{"compound": "InS", "space_group": "I4/mcm, tetragonal", "method": "PBE", "unit cell volume [Å³]": 424.1, "number of atoms in the cell": 16, "volume per atom [Å³]": 26.51}
{"compound": "Tb2GeSiH2", "space_group": "Amm2", "method": "PBEsol", "unit cell volume [Å³]": 177.0, "number of formula units Z": 2, "volume per atom [Å³]": 14.75}
{"compound": "LaCa₃Se₄", "space_group": "I4/mmm, tetragonal", "method": "r2SCAN+rVV10", "cell volume (Z = 2) [Å³]": 422.4, "volume per atom [Å³]": 26.40}
{"compound": "HfS₂Br₂", "space_group": "C2/m, monoclinic", "method": "HSE06+D3", "volume of the conventional unit cell [Å³]": 533.3, "number of atoms in the cell": 20}
{"compound": "ZrInTe", "space_group": "I4/mmm", "method": "r2SCAN", "volume of the conventional unit cell (Z = 4) [Å³]": 290.4}
{"compound": "PdK₂", "space_group": "P6/mmm, hexagonal", "method": "AM05", "unit cell volume [Å³]": 87.36, "number of formula units Z": 1}
{"compound": "InAsS₄", "space_group": "I-4, tetragonal", "method": "r2SCAN", "unit-cell volume [Å³]": 317.0, "number of formula units Z": 2, "volume per atom [Å³]": 26.42}
{"compound": "AlB2-type TiB₂", "method": "r2SCAN+D3(BJ)", "volume of the conventional unit cell [Å³]": 25.16, "number of atoms in the cell": 3}
{"compound": "Al₄SnCo₇", "space_group": "P-3m1, trigonal", "method": "SevenNet-l3i5 (machine-learned potential)", "unit-cell volume (Z = 1) [Å³]": 149.7}
{"compound": "RbCO₂N₆", "space_group": "P-1, triclinic", "method": "r2SCAN+rVV10", "unit cell volume [Å³]": 269.8, "number of formula units Z": 2, "volume per atom [Å³]": 13.49}
{"compound": "ZnRh₅", "space_group": "P4/mmm, tetragonal", "method": "r2SCAN", "cell volume V [Å³]": 81.83, "number of formula units Z": 1, "volume per atom [Å³]": 13.64}
{"compound": "Ca2Ni(OH)6", "space_group": "P21/c", "method": "r2SCAN+U", "cell volume V (30 atoms) [Å³]": 255.6}